DFT results

compound & space group & case & functional & result & experiment \\
\hline
MgZn7Se8 & F-43m & Zn vacancy, site 4b at 0.5 0.5 0.5, in the growth that favours it most & r²SCAN with HSE06 band edges & formation energy with Fermi level at valence band top (charge +2) 1.43 eV; formation energy with Fermi level at valence band top (charge +1) 2.77 eV; formation energy with Fermi level at valence band top (charge 0) 2.39 eV; formation energy with Fermi level at valence band top (charge -1) 2.59 eV; formation energy with Fermi level at valence band top (charge -2) 3.69 eV & - \\
tetragonal BaLaAu$_{4}$ & I$\bar{4}$m2, No. 119 & - & r²SCAN & volume 27.0 Å³/atom & - \\
D03 Fe$_{3}$Ni & - & - & r²SCAN & volume 11.6 Å³/atom & - \\
tetragonal copper manganese arsenide & P4/nmm, No. 129 & - & r²SCAN & mean on site force constant (Mn) 71 N/m; mean on site force constant (Cu) 63 N/m; mean on site force constant (As) 129 N/m & - \\
monoclinic Sr$_{3}$CuSb$_{2}$O$_{9}$ & C2/m, No. 12 & - & r²SCAN+U & sizes of spin moments (with spin-orbit coupling, Cu) 0.75 μB & - \\
cubic MnInCr$_{4}$Se$_{8}$ & F$\bar{4}$3m, No. 216 & at T = 600 K & r²SCAN & median free path (heat carriers) 37 nm; median speed (heat carriers) 2.2 km/s; median lifetime (heat carriers) 15 ps & - \\
rhombohedral Bi$_{6}$IrO$_{12}$ & R$\bar{3}$, No. 148 & - & r²SCAN & Neel temperature 193 K; mean field temperature 265 K; Curie Weiss temperature -284 K; magnon bandwidth 53 meV; fastest magnon speed 32 km/s & - \\
Ti8IrAl2 & Immm & - & r²SCAN & resistivity times mean free path along worst axis 49.8 ×10⁻¹⁶ Ω m² & - \\
SrCF & C2/m & - & LDA & bulk modulus 70 GPa & - \\
Fe3CoNi6 & P21/m & - & r²SCAN & site moments (Co) 1.97 μB & - \\
tetragonal Sc$_{2}$HfPt$_{2}$ & P4/mbm, No. 127 & - & r²SCAN & interband ε2 (0.5 eV) 70; interband ε2 (0.75 eV) 47; interband ε2 (1 eV) 53; interband ε2 (1.25 eV) 35; interband ε2 (1.5 eV) 31; interband ε2 (2 eV) 17 & - \\
rhombohedral MgSc$_{2}$HfO$_{6}$ & R$\bar{3}$, No. 148 & - & PBEsol & long-wavelength refractive index (mean over directions) 2.036; birefringence (extraordinary less ordinary index) -0.349 & - \\
orthorhombic MgZnSe$_{2}$ & Pmn2$_{1}$, No. 31 & vacant zinc site, in the growth limit that most favours this defect & r²SCAN+rVV10 with HSE06 band edges & formation energy with Fermi level at valence band top (charge +4) 2.47 eV; formation energy with Fermi level at valence band top (charge +3) 1.72 eV; formation energy with Fermi level at valence band top (charge +2) 1.53 eV; formation energy with Fermi level at valence band top (charge 0) 2.76 eV; formation energy with Fermi level at valence band top (charge -1) 2.98 eV; formation energy with Fermi level at valence band top (charge -2) 4.54 eV & - \\
(110) B20 cobalt monosilicide surface & - & spin-unpolarized & r²SCAN & work function 5.06 eV & CoSi (P213): work function = 4.87 eV (polycrystal) \\
tetragonal Sr$_{5}$Mg$_{4}$Ga$_{4}$ & I4/m, No. 87 & - & r²SCAN & volume 29.0 Å³/atom & - \\
C4H8Br2O2Zn & P21/c & - & r²SCAN+rVV10 & elastic constant (C44) 12.2 GPa; elastic constant (C55) 9.9 GPa; elastic constant (C66) 7.1 GPa; elastic constant (C15) -0.3 GPa; elastic constant (C25) 0.9 GPa; elastic constant (C35) 1.5 GPa & - \\